r²SCAN+rVV10 predicts that rhombohedral Cs6O2BrCl (R3, no. 146) has a distance to the convex hull of 73 meV per atom, a cohesive energy of 2.87 eV atom⁻¹ and a calculated density of 4.37 g/cc.

r2SCAN gives the (100) surface of tetragonal Sc2CoSi2 (P4/mbm, no. 127) (thickness t = 9.1 Å) an average DOS within approximately ±0.2 eV of the Fermi level of 0.717 states/eV per atom.

r2SCAN predicts that hexagonal ZrMoP (P-62m, no. 189) has a ħΩ_p of 2.4 eV, a Fermi-surface rms of the electron group velocity of 0.31 ×10⁶ m/s, a density of states at the Fermi level for both spins of 0.38 per eV per atom, an electron-phonon interaction constant λel-ph of 0.28, an electron-phonon coupling parameter for transport of 0.29 and a phonon energy ħω where cumulative λtr(ω) reaches λtr/2 of 24 meV.

r2SCAN gives the (111) surface of cubic Co20Al3B6 (Fm-3m, no. 225) (outermost layer Co, subsurface Co6Al and, on the other side, outermost layer Al, subsurface 3 B) a mean E_surf of 2.28 J/m² and a mean surface stress (fxx + fyy)/2 (tension positive) of 2.4 N/m.

r²SCAN+rVV10 gives monoclinic C14H10CdN12S2 (C2/c, no. 15) a Bader partial charge averaged over Cd sites of 1.28 e, a Bader partial charge averaged over C sites of 0.78 e, a Bader partial charge averaged over N sites of -1.15 e, a Bader partial charge averaged over H sites of 0.13 e and a Bader partial charge averaged over S sites of 0.17 e.

r2SCAN gives CuAu-ordered Ga2AsP (P-4m2) (remark: signs depend on the cell's orientation) a SHG coefficient d31 of 64.7 pm/V.

r²SCAN+rVV10 gives monoclinic Cu5Sn2Te7 (C2, no. 5) a modulus of rigidity of 21.0 GPa, a Young's modulus of 56.2 GPa, a transverse contraction ratio of 0.34, a calculated density of 6.23 g/cc, an incompressibility K of 57.0 GPa and a universal anisotropy of 0.73.

r2SCAN gives Sc4FeBi (C2/c) a DOS at the Fermi level (SOC included) of 0.56 per eV per atom.

r²SCAN+rVV10 predicts that trigonal Ge2As2Te5(0001) covered by 1T'-MoTe2(001) has a smallest cross-interface atomic separation of 3.79 Å and a potential step due to the interface dipole of 0.17 eV.

HSE06 gives the (110) surface of tetragonal MgSc2Fe (P4/mmm, no. 123) (thickness t = 8.8 Å) (remark: doubtful: it includes the strain energy of another functional's geometry) an E_surf of 1.73 J/m².

r²SCAN+SOC predicts that P-Cu2WS4 has an undoped Seebeck coefficient at 900 K in the density-of-states scattering model of -217 μV/K.

r²SCAN+rVV10 gives tetragonal SiSe2 (I-42d, no. 122) a ΔEf of -0.50 eV atom⁻¹. Experimentally, SiSe2 (phase not stated) has a formation enthalpy of -177.6 kJ/mol (single crystal, 298.15 K, fluorine combustion calorimetry).

r²SCAN+U predicts that monoclinic HgMn4Cl8 (C2/m, no. 12) has a distance to the convex hull of 27 meV per atom, a calculated density of 3.68 g/cc and an E_form (SOC) of -1.478 eV atom⁻¹.

SevenNet-l3i5 (machine-learned potential) gives Co2FeAl (Fm-3m) (-3.6% uniaxial strain along [001]) (remark: without LO-TO splitting) a top zone-centre optical mode of 284 cm^-1.

MACE-MPA-0 (machine-learned potential) predicts that tetragonal Nb4CuAl (I422, no. 97) has an ω_max(Γ) of the simulation cell of 327.7 cm^-1.

HSE06 predicts that Ru2ZrSn (Fm-3m) has a calculated lowest direct bandgap of 0.54 eV, a calculated Eg (with SOC) of 0.47 eV and a calculated minimum vertical band gap in the presence of SOC of 0.51 eV.

r²SCAN+U predicts that tetragonal CuMnFeO4 (P4122, no. 91) has a hole effective density of states (Nv) at 300 K of 5.8e+19 cm⁻³, an energy separation to the next valence band of the same spin of 0.00 eV and an absolute energy difference between the majority- and minority-spin VBMs of 0.54 eV.

r2SCAN predicts that TaSn (I4/mmm) has a bulk resistivity × MFP, basal plane of 12.16 10⁻¹⁶ Ω m² and a c-axis resistivity scaling figure of merit (ρ0λ) of 25.50 10⁻¹⁶ Ω m².

rVV10 predicts that rhombohedral Ta2CAs (R3m, no. 160) has an average DOS within approximately ±0.2 eV of the Fermi level of 0.475 states/eV per atom and a Fermi velocity averaged over the Fermi surface of 5.440 10⁵ m/s.

r2SCAN predicts that cubic Gd3Os4Ge13 (Pm-3n, no. 223) has a DOS at the Fermi level (SOC included) of 0.38 per eV per atom.

r2SCAN gives orthorhombic V12RhSn3 (Pmmm, no. 47) a Bader partial charge averaged over V sites of 0.47 e, a Bader partial charge averaged over Rh sites of -1.93 e and a Bader partial charge averaged over Sn sites of -1.24 e.

SevenNet-l3i5 (machine-learned potential) gives monoclinic RuNiCo4 (C2/m, no. 12) a min. optical phonon freq. at Γ (imag. as negative) of -74.71 cm^-1.

r²SCAN+rVV10 gives orthorhombic Cs2NaGeCl5 (Cmc21, no. 36) a number of electrons in occupied 5p states per Cs atom of 6.0, a mean energy of the filled cesium 5p states measured from the valence band edge of -7.31 eV, a number of electrons in occupied 4s states per Ge atom of 1.9, a mean energy of the filled germanium 4s states measured from the valence band edge of -6.03 eV, a number of electrons in occupied 4p states per Ge atom of 1.6 and a number of electrons in occupied 3p states per Cl atom of 5.6.

PET-OMat-S (machine-learned potential) predicts that rhombohedral Zr2CrN (R-3m, no. 166) has a min. optical phonon freq. at Γ (imag. as negative) of 96.63 cm^-1.

r2SCAN gives tetragonal ScFe2Si2 (I4/mmm, no. 139) a real dielectric function ε1(633 nm) of 0.74 and an imaginary permittivity ε″ at 633 nm of 17.

r2SCAN gives hexagonal La3NiPt2Sn3 (P-62m, no. 189) a plasma energy of 2.44 eV, a root-mean-square Fermi velocity of 4.07 ×10⁵ m/s, a ρ·λ of 35.2 ×10⁻¹⁶ Ω m², a minimum plasma energy ħω_p of 2.07 eV, a maximum plasma frequency of 3.05 eV and a resistivity × MFP along the best axis of 23.1 ×10⁻¹⁶ Ω m².

r2SCAN gives Sn(PF6)F (P1) (remark: signs depend on the cell's orientation) a SHG coefficient d11 of 0.34 pm/V, a SHG coefficient d33 of 0.21 pm/V, a SHG coefficient d32 of -0.16 pm/V, a SHG coefficient d22 of -0.13 pm/V, a SHG coefficient d13 of -0.13 pm/V and a SHG coefficient d16 of 0.11 pm/V.

r²SCANh predicts that monoclinic SrC2N4H2 (C2/c, no. 15) has an εs of 6.8.

PBEsol+SOC predicts that ScAu2 (I4/mmm) has an a-axis resistivity at 300 K of 10 μΩ-cm and a c-axis resistivity at 300 K of 15 μΩ-cm.

r²SCAN+D3(BJ) predicts that monoclinic MgMoF6 (C2/m, no. 12) has an atomic volume of 12.6 Å³/atom.

r²SCAN+U gives triclinic Fe2CrTi3(PO4)6 (P1, no. 1) an electron m* at 9° relative to [111] of 19 m_0.

SCAN gives melilite-type Sr2CdGe2OS6 an atomic volume of 24.0 Å³/atom.